DFT results

r2SCAN meta-GGA run on Hf4ZrIn [C2/m] finished: unscreened plasma energy of free electrons = 3.11 eV, least unscreened plasma energy over polarisations = 2.96 eV, lowest plasmon = 16.41 eV, plasmonic quality −ε1/ε2 at 633 nm = 0.14, sunlight absorbed by an opaque piece = 40 %, daylight through a 10 nm film = 24 %
r2SCAN meta-GGA run on Nb2InC MAX phase [P63/mmc] finished: elastic constant (C11) = 304 GPa, elastic constant (C12) = 81.1 GPa, elastic constant (C13) = 118 GPa, elastic constant (C33) = 286 GPa, elastic constant (C44) = 111 GPa
r2SCAN meta-GGA run on GdBiO4 [P21/c] (remark: without LO-TO splitting) finished: highest zone-center phonon = 659 cm-1
r2SCAN meta-GGA run on BaAu2In [P63/mmc] finished: width of hyperbolic range = 0.00 eV, mean interband ε2 from 800 to 2500 nm = 21
r2SCAN+U run on V2MoF8 [C2/m], at 300 K finished: lattice thermal conductivity = 5.7 W/(m K), isotopically pure lattice thermal conductivity = 5.7 W/(m K), lattice thermal conductivity in 100 nm grains = 4.2 W/(m K), lattice thermal diffusivity = 2.1 mm²/s, isochoric heat capacity = 2.72 MJ/(m³ K), heat capacity weighted anharmonic linewidth percent of frequency = 2.3
r2SCAN shifted to the HSE06 gap run on BaAgZnF6 [C2] finished: refractive index at 589 nm (at 41° from c) = 1.48, refractive index at 589 nm (at 43° from a) = 1.58, refractive index at 589 nm (along b) = 1.64
DFT-LDA run on ordered AgBr0.5I1.5 [Pm] finished: density of states within about 0.4 eV of the Fermi level = 0.575 states/eV per atom
r2SCAN+rVV10 run on BaHg3Sb [I4mm] finished: nearest neighbours (Hg–Sb) = 2.80 Å, nearest neighbours (Hg–Hg) = 2.86 Å, nearest neighbours (Ba–Sb) = 3.73 Å
r2SCAN meta-GGA run on LaZn13 [Fm-3c], neutral vacant La site (VLa), La-rich chemical potentials finished: unrelaxed formation energy = 3.71 eV
r2SCAN+rVV10 shifted to the HSE06 gap run on C16H28N2NiO8 [P-1] finished: onset of direct absorption at 1 per μm = 5.41 eV, calculated onset above band gap = 1.18 eV, onset of direct absorption at 10 per μm = 6.62 eV, direct absorption at 589 nm = 0.00 per μm, efficiency of an ideal solar cell 0.5 μm thick by direct absorption = 0.0 %
r2SCAN+rVV10 with HSE06 band edges run on ordered Sr0.5Ca0.5Se [P4/nmm], Li substituting for Ca (LiCa) (remark: further charges may be stable) finished: zero phonon line (electron capture at charge 0) = 2.51 eV, relaxation energy (electron capture at charge 0) = 0.48 eV, mean phonon energy (electron capture at charge 0) = 24 meV, lower bound on the Huang Rhys factor (electron capture at charge 0) = 20.4, classical barrier to nonradiative capture (electron capture at charge 0) = 2.11 eV, emission peak if radiative (electron capture at charge 0) = 2.02 eV
r2SCAN meta-GGA run on Co4ZnGa5 [P4/mmm] finished: unscreened plasma energy of free electrons = 3.86 eV, least unscreened plasma energy over polarisations = 2.21 eV, lowest plasmon = 17.42 eV, sunlight absorbed by an opaque piece = 42 %, daylight through a 10 nm film = 20 %, width of hyperbolic range = 0.00 eV